Calculated properties

crystal	symmetry	system	measured	theory	result
Cs3Ba2PaS6	C2/m	-	-	r2SCAN+rVV10 shifted to the HSE06 gap	refractive index at long wavelengths 2.06; electronic permittivity 4.23; refractive index at 589 nm 2.14; birefringence at long wavelengths 0.036; birefringence at 589 nm 0.044; Abbe number 15
Mg5Se3S2	Cmc21	-	-	DFT (r2SCAN)	volume 24.8 Å³ per atom
monoclinic La₂CrO₆	C2/c	-	-	hybrid DFT (HSE06)	least vertical distance from the electrons' band to the next, near its edge, in HSE06, up to 5 eV 0.00 eV
Sr2Rh4ZnSb3	P-4m2	-	-	DFT (r2SCAN)	interband ε2 (3 eV) 7.3; interband ε2 (5 eV) 5.5
cubic CoNiP	F4̄3m	-	-	DFT (r2SCAN)	elastic constant (C11) 333 GPa; elastic constant (C12) 134 GPa; elastic constant (C44) 101 GPa
(011̄2) rhombohedral Cu surface	R3̄m	top layer half a plane of Cu, then Cu and Cu	Cu (Fm-3m): mean surface energy = 1.78 J/m²	DFT (r2SCAN)	surface energy 1.75 J/m²
CsNpTe2	R-3m	-	-	r2SCAN+rVV10	effective density of valence states at 300 K 7.4e+18 per cm³; distance to the next valence band of its spin 0.32 eV; distance to the valence top of the other spin 1.12 eV
tetragonal Sc₅NiPd₄	P4/mmm	-	-	DFT (r2SCAN)	colour CIELAB (L*) 70; colour CIELAB (a*) 7; colour CIELAB (b*) 20; colour CIELAB (C*) 21